NiRh2 (space group Cmcm, #63) / r2SCAN with spin–orbit coupling / magnetization due to electron spin: 0.65 T
Rb2CrO3 (space group C2/c) / r2SCAN with spin–orbit coupling / magnetization due to electron spin: 0.23 T
La2Ni16Cu (space group R3m, #160) / r2SCAN with spin–orbit coupling / magnetization due to electron spin: 0.37 T
CrZn12 (space group I4/mmm, #139) / r2SCAN with spin–orbit coupling / magnetization due to electron spin: 0.19 T